DFT results

crystal	method	result
hexagonal MnAs(10-11)/Td-TaIrTe4(001)	r²SCAN+rVV10	work of separation (WoS) 0.99 J/m2; closest atomic contact across the interface 2.79 angstrom; Φ(film) − Φ(substrate) -1.02 eV
orthorhombic SrH2(001)/monoclinic LaNbO4(110)	r²SCAN+rVV10	work of separation (WoS) 1.40 J/m2; closest atomic contact across the interface 2.36 angstrom; interface dipole 0.70 eV